First-principles data

- ordered CsHg₀.₅Cd₀.₅F₃ (Fm3̄m, No. 225): r2SCAN shifted to the HSE06 gap static refractive index n(0) 1.61, ε_inf 2.61, n(589 nm) 1.63, reciprocal dispersive power 49, optical absorption edge at 1 μm⁻¹ (direct transitions only) 5.45 eV, calculated optical absorption onset relative to E_g 1.74 eV
- Sn₂BiGaSe₂S₃ (Cm, No. 8): GGA-PBEsol V/N 25 Å^3/atom